First-principles data

Compound & Space group & Functional & Remark & Result \\
\hline
Ba2Ga3Al6 & P-62m & r²SCAN & - & cell volume 247.2 Å³; number of formula units Z 1 \\
Cu3Pd3In2SnSb & Pm, No. 6 & r²SCAN & - & cell volume (Z = 1) 179.2 Å³; volume per atom 17.92 Å³ \\
BaSr3Cl4I4 & I4mm, No. 107 & GGA-PBEsol & - & cell volume 843.9 Å³; number of formula units Z 2 \\
ordered Zn0.5Cd0.25Hg0.25Te0.75Se0.25 & Cm, No. 8 & SevenNet-0+D3(BJ) (machine-learned potential) & - & cell volume 479.3 Å³; number of atoms in the cell 16 \\
CuGaHfS3 & Cmcm & r2SCAN+rVV10 & - & cell volume 461.5 Å³; number of atoms in the cell 24 \\
InSe & I4/mmm, No. 139 & r²SCAN & - & cell volume 261.9 Å³; number of formula units Z 4; volume per atom 32.74 Å³ \\
K2Mo2O7 & C2/m & r²SCAN & - & cell volume (22 atoms) 444.2 Å³; volume per atom 20.19 Å³ \\
Sr2Fe3O5 & Immm & MACE-MPA-0 (machine-learned potential) & - & cell volume (Z = 2) 272.3 Å³; volume per atom 13.61 Å³ \\
CoFe & Cmmm, No. 65 & EAM (force field) & - & cell volume (Z = 2) 45.41 Å³ \\
PdSiS2Se & C2/m & r2SCAN+rVV10 & - & cell volume (20 atoms) 434.3 Å³; volume per atom 21.71 Å³ \\
AgGaSe2 & P-4m2, No. 115 & GGA-PBEsol & - & cell volume 97.25 Å³; number of formula units Z 1 \\
CsBaGaCl6 & P312, No. 149 & r2SCAN+SOC & - & cell volume 333.9 Å³; number of atoms in the cell 9; volume per atom 37.10 Å³ \\
La3Ag3Bi4 & I-43d, No. 220 & GGA-PBEsol & - & cell volume (40 atoms) 1081 Å³; volume per atom 27.02 Å³ \\
CuSnO3 & R32 & GGA-PBEsol & - & cell volume (hexagonal axes, Z = 6) 338.3 Å³ \\
Pb5Ga6O14 & Cmc2_1, No. 36 & r²SCAN & - & cell volume (100 atoms) 1529 Å³; volume per atom 15.29 Å³ \\
In3Al2GaP5Bi & Cm, No. 8 & GGA-PBEsol & - & cell volume 586.7 Å³; number of atoms in the cell 24 \\
Sr2Hf2Ta2O11 & P-1, No. 2 & HSE06 & - & cell volume 431.8 Å³; number of atoms in the cell 34 \\
IrPtNiAl3 & P4mm & GGA-PBEsol & - & cell volume 78.90 Å³; number of atoms in the cell 6 \\
CsPd2P2 & I4/mmm & GGA-PBEsol & - & cell volume 232.7 Å³; number of atoms in the cell 10 \\
Y3N2 & R-3m, No. 166 & r2SCAN+rVV10 & - & cell volume (hexagonal axes) 275.1 Å³; number of atoms in the cell 15 \\
TaPtAs2I2 & Pm, No. 6 & LDA & - & cell volume 146.2 Å³; number of atoms in the cell 6 \\
LiTiVO4 & Imma & r2SCAN+U & - & cell volume 293.4 Å³; number of formula units Z 4 \\
AgAlP2Se5S & P1, No. 1 & BEEF-vdW & - & cell volume 253.6 Å³; number of formula units Z 1 \\
LiZnInAsP & Pmm2, No. 25 & r²SCAN & - & cell volume (Z = 2) 206.5 Å³ \\
FeGa4 & Im-3m & LDA & doubtful & cell volume (10 atoms) 160.1 Å³ \\
SnCdTe2 & R3m, No. 160 & PBE+D3(BJ) & - & cell volume (hexagonal axes, 12 atoms) 413.6 Å³ \\
KScZr2O6 & Pmm2, No. 25 & GGA-PBE & - & cell volume 144.9 Å³; number of atoms in the cell 10 \\
K4SnO4 & P-1, No. 2 & GGA-PBE & - & cell volume 377.3 Å³; number of atoms in the cell 18 \\
Ag2ZnIn & Fmmm, No. 69 & OFR2 & - & cell volume (Z = 4) 278.0 Å³; volume per atom 17.37 Å³ \\
VTe2 & P63mc & r2SCAN+rVV10 & doubtful & cell volume (6 atoms) 158.3 Å³ \\
IrSeBr & Pmmn, No. 59 & r2SCAN+D3(BJ) & - & cell volume 139.5 Å³; number of atoms in the cell 6 \\
TaVPt2Al2 & P-4m2, No. 115 & vdW-DF-C09 & - & cell volume (6 atoms) 105.2 Å³ \\